Computed values

Crystal, Space group, Case, Functional, Remark, Result, observed
Au2HgI4, "I41/a, tetragonal", -, PBE, -, density 2.44 g/cm³; energy above competing phases 17 meV/atom; cohesive energy 1.80 eV/atom, -
TlAg2Ca, "Pmma, orthorhombic", -, PBEsol with the coupling to phonons, -, Sommerfeld coefficient γ 4.91 mJ/(mol K²), -
NdRe6Si2, I4/mmm, -, r2SCAN, -, density 14.87 g/cm³; energy above competing phases 44 meV/atom; states at Fermi level 0.47 per eV per atom, -
NiThGeSi, "Cmcm, orthorhombic", "wavelength: 633, thickness: 10", PBEsol, -, least plasma energy over polarisations 2.83 eV; reflectance at 633 nm 55 %; plasmonic quality −ε1/ε2 at 633 nm 0.02; lightness L* 78; redness a* 0.00; yellowness b* 5, -
SrLiBr3, "P63/mmc, hexagonal", -, r2SCAN, -, volume 32.3 Å³/atom, -
A-type La2O3, -, (0001) plane strained biaxially by +1.2%, PBEsol, -, lowest optical phonon at the zone centre (negative if imaginary) 104.0 cm⁻¹; mean lattice thermal conductivity at 300 K 3.351 W/(m K); lattice thermal conductivity across the c axis at 300 K 3.269 W/(m K); lattice thermal conductivity along the c axis at 300 K 3.515 W/(m K); mean lattice thermal conductivity at 300 K with a single isotope of each element 3.352 W/(m K), -
Nb2BiLiS4, "R-3m, rhombohedral", -, r2SCAN+rVV10, -, width of the clear window above the lowest plasmon 0.00 eV; width of the hyperbolic range of photon energy 0.68 eV; chroma C* 9; lightness L* 69; redness a* 7; yellowness b* -5, -
AuCu2In, P-3m1, -, PBEsol, -, bulk modulus 116 GPa, -
InAlN2, R-3m, -, PBEsol, -, volume 10.4 Å³/atom, -
OsEu2H6, "Fm-3m, cubic", -, r2SCAN, -, volume 11.7 Å³/atom, -
Ba2RhBi2, Imm2, -, r2SCAN, -, density 7.05 g/cm³; cohesive energy 3.54 eV/atom; states at Fermi level 0.82 per eV per atom, -
galena (PbS), "Fm-3m, cubic", (001) plane strained biaxially by +1.2%, LDA, doubtful: the gap is so narrow that the bands may be crossed or inverted, calculated band gap 0.06 eV, unstrained PbS (Fm-3m): band gap = 0.41 eV (direct)
AlCu2Ni, "P2/m, monoclinic", -, PBE, -, transverse speed of sound in a polycrystal 2.586 km/s; elastic Debye temperature 375.9 K, -
Rb3(OH)3·2H2O, "Pm, monoclinic", -, r2SCAN+rVV10, -, density 3.13 g/cm³; energy above competing phases 11 meV/atom, -
Au4Zn3Al5, P-42m, -, r2SCAN, -, share of sunlight that a flat surface absorbs 20 %; plasmonic quality −ε1/ε2 at 633 nm 3.10; reflectance at 633 nm 87 %; transmittance of daylight through a film 10 nm thick 51 %, -
Ga4Se3S, "P3m1, trigonal", "substitutional aluminum on the gallium site (Al(Ga)) (site 1 of 4), substitution level 1/16", PET-OMat-S+D3(BJ) (machine-learned potential), -, substitution energy -0.25 eV, -